{"compound": "sodium silver iron oxide (NaAgFe2O4)", "space_group": "P63/mmc", "method": "r2SCAN+U", "density [g/cm³]": 5.51, "energy relative to competing phases [meV atom⁻¹]": -1}
{"compound": "Pb2TcO4", "space_group": "P42/mbc", "method": "r2SCAN", "density [g/cm³]": 8.16, "E_coh [eV atom⁻¹]": 4.77}
{"compound": "lithium barium germanide (Li2BaGe)", "space_group": "Pmmn", "method": "PBE", "density [g/cm³]": 3.67, "energy relative to competing phases [meV atom⁻¹]": -17, "E_coh [eV atom⁻¹]": 2.62, "density of states at the Fermi energy [per eV per atom]": 0.12}
{"compound": "potassium magnesium indium arsenide (KMg4InAs4)", "space_group": "I-4m2", "method": "r2SCAN", "density [g/cm³]": 3.49, "energy relative to competing phases [meV atom⁻¹]": 85, "E_coh [eV atom⁻¹]": 2.80}
{"compound": "Cd3SiO5 (tricadmium silicate)", "space_group": "P4/nmm", "method": "r2SCAN+rVV10", "density [g/cm³]": 6.42, "energy relative to competing phases [meV atom⁻¹]": 4, "E_coh [eV atom⁻¹]": 4.50}
{"compound": "Li2CaO4", "space_group": "Pnnm", "method": "r2SCAN", "density [g/cm³]": 2.51, "energy relative to competing phases [meV atom⁻¹]": 131, "E_coh [eV atom⁻¹]": 4.04}
{"compound": "thallium beryllium bromide (Tl3Be2Br11)", "space_group": "P321", "method": "r2SCAN+rVV10", "density [g/cm³]": 5.43, "energy relative to competing phases [meV atom⁻¹]": 40, "E_coh [eV atom⁻¹]": 2.75}
{"compound": "α-beryllium hydride", "method": "r2SCAN", "density [g/cm³]": 0.78, "energy relative to competing phases [meV atom⁻¹]": -90, "expt.": "BeH2 (amorphous): density = 0.65 g/cm³ (298 K)"}
{"compound": "Ti-Nb-Al compound Ti2Nb3Al15", "space_group": "Immm", "method": "r2SCAN", "density [g/cm³]": 4.11, "energy relative to competing phases [meV atom⁻¹]": 5, "E_coh [eV atom⁻¹]": 4.59, "density of states at the Fermi energy [per eV per atom]": 0.31}
{"compound": "actinium iron molybdenum oxide (Ac3Fe2Mo2O13)", "space_group": "I4/mmm", "method": "r2SCAN+U", "density [g/cm³]": 7.70, "energy relative to competing phases [meV atom⁻¹]": 60}
{"compound": "CaBe2B2O6", "space_group": "P-1", "method": "r2SCAN", "density [g/cm³]": 2.80, "energy relative to competing phases [meV atom⁻¹]": 43, "E_coh [eV atom⁻¹]": 6.46}
{"compound": "Ti3Pb", "space_group": "P63/mmc", "method": "r2SCAN", "density [g/cm³]": 7.66, "E_coh [eV atom⁻¹]": 4.36, "density of states at the Fermi energy [per eV per atom]": 0.74}